{"compound": "SrLaNiFeO6", "space_group": "R3", "method": "r2SCAN meta-GGA", "unit cell volume (hexagonal axes) [Å³]": 336.9, "number of formula units Z": 3}
{"compound": "Ge2S2SeTe", "space_group": "Cm", "method": "r2SCAN+rVV10", "unit cell volume [Å³]": 279.5, "number of formula units Z": 2}
{"compound": "BaMgZnGa2N4", "space_group": "P2/m", "method": "DFT-LDA", "unit cell volume (18 atoms) [Å³]": 228.1, "volume per atom [Å³]": 12.67}
{"compound": "KMnSi2O6", "space_group": "C2/c", "method": "r2SCAN+U", "unit cell volume (40 atoms) [Å³]": 453.6, "volume per atom [Å³]": 11.34}
{"compound": "BaPt", "space_group": "P6_3/mmc", "method": "rev-vdW-DF2", "unit cell volume (4 atoms) [Å³]": 120.5}
{"compound": "ScPb2NbO6", "space_group": "Amm2", "method": "MACE-MPA-0 (machine-learned potential)", "unit cell volume [Å³]": 290.8, "number of atoms in the cell": 20}
{"compound": "Sc2GaAlS5O", "space_group": "Cm", "method": "DFT (PBEsol)", "unit cell volume (Z = 2) [Å³]": 363.6}
{"compound": "Pb6Lu2O9", "space_group": "Cccm", "method": "r2SCAN meta-GGA", "unit cell volume (Z = 4) [Å³]": 1280}
{"compound": "NaZnAs", "space_group": "P-6m2", "method": "r2SCAN meta-GGA", "unit cell volume [Å³]": 67.39, "number of atoms in the cell": 3}
{"compound": "InOH", "space_group": "Fddd", "method": "BLYP", "unit cell volume (48 atoms) [Å³]": 624.1}
{"compound": "InCdSb", "space_group": "P63mc", "method": "PET-MAD-S 1.6 (machine-learned potential)", "unit cell volume (Z = 2) [Å³]": 168.1}
{"compound": "silicon dioxide", "space_group": "I-4", "method": "rigid-ion Morse (force field)", "remark": "doubtful", "unit cell volume [Å³]": 383.7, "number of atoms in the cell": 24}